DFT results

altaite (lead(II) telluride) / GGA-PBEsol / unit cell volume (8 atoms) 266.5 Å³